Computed values

C$_4$H$_{14}$MnN$_8$O$_6$ (space group #2) by r²SCAN+rVV10 → calculated band gap 0.49 eV
In$_2$Hf$_3$S$_6$ (space group #12) by r2SCAN → calculated band gap 0.00 eV
ScInTe$_3$ (space group #12) by r²SCANh → calculated band gap 0.95 eV
Hf2Cr3Si (space group P63/mmc) by MS0 → calculated band gap 0.00 eV
Cs2Cd2F4BrCl (space group I4mm) by PBEsol → calculated band gap 2.98 eV
Rh$_2$VAl (space group #225) by MVS → calculated band gap 0.00 eV
Lu$_5$Tc$_2$O$_{12}$ (space group #12) by HSE06 → calculated band gap 1.37 eV
LiGa(NH$_2$)$_4$ (space group #14) by HSE06 → calculated band gap 4.80 eV
(110)-oriented HfMnIrRh surface (space group #216), 6.6 Å film by HISS → calculated band gap 0.00 eV
K$_2$B$_4$O$_7$ (space group #2) by HSEsol → calculated band gap 6.61 eV
KBaRhF$_6$ (space group #216) by HSE06 → calculated band gap 4.64 eV
Li8TiO6 (space group P63cm) by HSE06 → calculated band gap 5.96 eV